Simulation summary

* La2SiO5 (P21/c), Zr on La's site, site 4e at 0.01 0.12 0.23, in the growth that favours it most: r2SCAN with HSE06 band edges ΔH$_f$ (E$_F$ = E$_{VBM}$ + E$_g$/2) -0.10 eV
* HfTi$_3$Mo$_2$Pt$_2$ (I4mm): DFT (PBEsol) lowest Γ-point phonon frequency excluding acoustic modes (imaginary reported as negative) 69.93 cm-1
* Ag3Cu3P2S8 (P1), As on S's site, site 1a at 0.86 0.82 0.28: r2SCAN with HSE06 band edges (remark: further charges may be stable) (0/1-) CTL above the VBM 1.07 eV, (0/1-) CTL below the CBM 1.26 eV
* SrSi$_7$N$_{10}$ (Pc), silicon self-interstitial, defect formation energy minimized over growth conditions: r2SCAN with HSE06 band edges E$_{form}$ at the VBM (q = -2) 13.14 eV, E$_{form}$ at the VBM (q = -3) 18.77 eV, E$_{form}$ at the VBM (q = -4) 22.85 eV
* hexagonal cadmium selenide (11$\bar{2}$0) with a HoHg(100) overlayer: r2SCAN+rVV10 shortest interatomic distance across the interface 2.84 Å, interface dipole -1.02 eV
* Ba(O2)3 (C2/c), (110) surface: DFT (r2SCAN) surface energy σ 0.19 J m-2
* Ti$_3$Si$_2$ (P4/mbm): DFT (r2SCAN) 3d-projected electron count per Ti site in the occupied bands 3.0, barycentre of the filled part of the Ti 3d band referenced to the Fermi energy -1.50 eV, 3p-projected electron count per Si site in the occupied bands 3.1, barycentre of the filled part of the Si 3p band referenced to the Fermi energy -3.28 eV
* Zr$_3$Ru$_4$Zn (R$\bar{3}$m): DFT (r2SCAN) mean imaginary part of the interband dielectric function from 800 to 2500 nm 38
* PdSO3 (P21/m), electrons: HSE06+SOC thermopower at 600 K for a doping level of 1e+18 cm⁻³ -607 μV/K, thermopower at 600 K for a doping level of 1e+19 cm⁻³ -409 μV/K, thermopower at 600 K for a doping level of 1e+20 cm⁻³ -213 μV/K, thermopower at 600 K for a doping level of 1e+21 cm⁻³ -62 μV/K
* Hf$_3$Mn$_2$In$_3$ (P$\bar{6}$2m): DFT (r2SCAN) N(E$_F$) with SOC 0.53 per eV per atom
* YCrFe11 (Imm2): DFT (r2SCAN) C44 60.7 GPa, C55 73.9 GPa, C66 81.8 GPa
* Pb$_4$Zr$_3$TiO$_{12}$ (Pm): DFT (r2SCAN) conduction-band density-of-states effective mass 4.3 mₑ, 300 K effective density of conduction-band states N$_C$ 2.3e+20 cm⁻³, energy distance from the lowest conduction band to the next 0.07 eV, hole effective mass 0.81 mₑ, DOS effective mass m*$_{DOS}$ (holes) 1.3 mₑ, valence band effective density of states N$_v$ at 300 K 3.8e+19 cm⁻³